Mo₃S₅Se (space group Cm) was studied in LDA (remark: doubtful: it includes the strain energy of another functional's geometry), where its formation energy equals -0.80 eV/atom.

Within r2SCAN, Na₃LiP₂O₇ (space group C222₁) (remark: signs depend on the cell's orientation) is found to have a piezoelectric stress coefficient (e14) of -0.06 C/m², a piezoelectric stress coefficient (e25) of -0.30 C/m² and a piezoelectric stress coefficient (e36) of 0.40 C/m².